r2SCAN+rVV10 gives tetragonal RbLiZnS₂ (I-4m2) a net moment m per formula unit of 0.00 μB.

r2SCAN predicts that TaWB2 (I41md) has a magnetic moment per formula unit of 0.00 μB.

r2SCAN gives orthorhombic FeIn₂O₄ (Imma) a net moment m per formula unit of 0.00 μB.

AM05 gives cubic NbCo (Pm-3m) a total magnetic moment per formula unit of 0.00 μB.

r2SCAN+U+rVV10 predicts that triclinic BiMg₃Cr₈F₄₈ (P1) (remark: the magnetic order is undecided) has a total spin moment of 9.0 μB per formula unit.

vdW-DF3-opt2 gives tetragonal Ta₃Te₂ (I4/mmm) a total magnetic moment of 0.00 μB/formula unit.

r2SCAN predicts that TbRhAs (Pnma) (remark: 4f moments left out) has a total magnetic moment of 0.00 μB/formula unit.

r2SCAN predicts that orthorhombic TiNbCo₄ (Pmma) (remark: doubtful; another spin order may be lower) has a magnetic moment of 5.33 μB/formula unit.

r2SCAN+rVV10 gives hexagonal Mg₂SbN (P6₃/mmc) a net moment per formula unit of 0.00 μB.

r2SCAN gives cubic Li₂NiSn (F-43m) a total magnetic moment per formula unit of 0.00 μB.

r2SCAN+rVV10 predicts that K2UPuS6 (P21/c) has a total spin moment of 4.0 μB/formula unit.

r2SCAN predicts that hexagonal Ir₄Co₅Ni (P-6m2) (remark: another spin order may be lower) has a magnetic moment of 11.07 μB per formula unit.